hexagonal Eu2PtSi3 [#191] was studied in r2SCAN meta-GGA, where its Eu-projected spin moment magnitude from a calculation with spin-orbit coupling equals 6.69 μ_B and its net spin magnetic moment including spin–orbit interaction equals 6.90 μB per formula unit.

Within r²SCAN+U+rVV10, CuNpO2(TeO3)2 [P-1] is found to have a Cu-projected spin moment magnitude from a calculation with spin-orbit coupling of 0.69 μ_B and a Np-projected spin moment magnitude from a calculation with spin-orbit coupling of 0.90 μ_B.

monoclinic Ba2CePaP4 [#10] was studied in r²SCAN+rVV10, where its Ce-projected spin moment magnitude from a calculation with spin-orbit coupling equals 0.80 μ_B and its net spin magnetic moment including spin–orbit interaction equals 0.84 μB per formula unit.

K3PuF6 [P21/c] was studied in r2SCAN meta-GGA, where its Pu-projected spin moment magnitude from a calculation with spin-orbit coupling equals 4.21 μ_B and its net spin magnetic moment including spin–orbit interaction equals 4.86 μB per formula unit.

TiRhIrAl [F-43m] was studied in r2SCAN meta-GGA, where its Rh-projected spin moment magnitude from a calculation with spin-orbit coupling equals 0.45 μ_B, its Ir-projected spin moment magnitude from a calculation with spin-orbit coupling equals 0.21 μ_B and its net spin magnetic moment including spin–orbit interaction equals 0.80 μB per formula unit.

Within r2SCAN meta-GGA, monoclinic TlCuUS4 [#11] is found to have a U-projected spin moment magnitude from a calculation with spin-orbit coupling of 1.28 μ_B and a net spin magnetic moment including spin–orbit interaction of 1.16 μB per formula unit.

Within r²SCAN+rVV10, monoclinic PdCrTe4 [#10] is found to have a Cr-projected spin moment magnitude from a calculation with spin-orbit coupling of 3.04 μ_B.

tetragonal Ba2PtO4 [#139] was studied in r2SCAN meta-GGA, where its Pt-projected spin moment magnitude from a calculation with spin-orbit coupling equals 0.00 μ_B and its net spin magnetic moment including spin–orbit interaction equals 0.00 μB per formula unit.

triclinic Ba2CmMoO6 [#2] was studied in r²SCAN+U, where its size of the spin moment μS per curium atom with spin-orbit interaction included equals 6.09 μ_B and its Mo-projected spin moment magnitude from a calculation with spin-orbit coupling equals 0.52 μ_B.

Within r²SCAN+U+rVV10, hexagonal Rb3W2Cl9 [#194] is found to have a W-projected spin moment magnitude from a calculation with spin-orbit coupling of 1.73 μ_B.

Within r2SCAN meta-GGA, trigonal SrScOsO6 [#149] is found to have an Os-projected spin moment magnitude from a calculation with spin-orbit coupling of 0.39 μ_B and a net spin magnetic moment including spin–orbit interaction of 0.92 μB per formula unit.

monoclinic BaYNiTe3 [#12] was studied in r²SCAN+rVV10, where its Ni-projected spin moment magnitude from a calculation with spin-orbit coupling equals 0.81 μ_B.

orthorhombic Rb2NpO3 [#36] was studied in r2SCAN meta-GGA, where its Np-projected spin moment magnitude from a calculation with spin-orbit coupling equals 2.18 μ_B and its net spin magnetic moment including spin–orbit interaction equals 2.88 μB per formula unit.

Within r2SCAN meta-GGA, monoclinic Hf2Cr4Zn3C3 [#15] is found to have a Cr-projected spin moment magnitude from a calculation with spin-orbit coupling of 1.49 μ_B.

Within r²SCAN+U, monoclinic NaInPu2Cl8 [#10] is found to have a Pu-projected spin moment magnitude from a calculation with spin-orbit coupling of 4.53 μ_B.

Within r2SCAN meta-GGA, UAmS3 [Pnma] is found to have a U-projected spin moment magnitude from a calculation with spin-orbit coupling of 2.07 μ_B, an Am-projected spin moment magnitude from a calculation with spin-orbit coupling of 5.99 μ_B and a net spin magnetic moment including spin–orbit interaction of 8.73 μB per formula unit.

MnPd8Pt2 [C2/m] was studied in r2SCAN meta-GGA, where its Mn-projected spin moment magnitude from a calculation with spin-orbit coupling equals 4.18 μ_B, its Pd-projected spin moment magnitude from a calculation with spin-orbit coupling equals 0.22 μ_B, its Pt-projected spin moment magnitude from a calculation with spin-orbit coupling equals 0.20 μ_B and its net spin magnetic moment including spin–orbit interaction equals 6.34 μB per formula unit.

Within r2SCAN meta-GGA, orthorhombic Ti6Co5Pt [#71] is found to have a Co-projected spin moment magnitude from a calculation with spin-orbit coupling of 1.51 μ_B and a net spin magnetic moment including spin–orbit interaction of 6.06 μB per formula unit.

Within r²SCAN+U, KUGeO5 [C2/c] is found to have a U-projected spin moment magnitude from a calculation with spin-orbit coupling of 0.83 μ_B.

rhombohedral Cs3Np3SnS8 [#166] was studied in r²SCAN+rVV10, where its Np-projected spin moment magnitude from a calculation with spin-orbit coupling equals 3.21 μ_B.

Within r²SCAN+rVV10, monoclinic RbTl3U2S6 [#12] is found to have a U-projected spin moment magnitude from a calculation with spin-orbit coupling of 1.71 μ_B.

Within r2SCAN meta-GGA, tetragonal Hf4MnRu3 [#123] is found to have a Mn-projected spin moment magnitude from a calculation with spin-orbit coupling of 0.54 μ_B and a net spin magnetic moment including spin–orbit interaction of 0.29 μB per formula unit.

orthorhombic CeTeI [#59] was studied in r²SCAN+rVV10, where its Ce-projected spin moment magnitude from a calculation with spin-orbit coupling equals 1.03 μ_B.

Within r²SCAN+U, triclinic Tl2Cu3(SeO3)4 [#2] is found to have a Cu-projected spin moment magnitude from a calculation with spin-orbit coupling of 0.69 μ_B.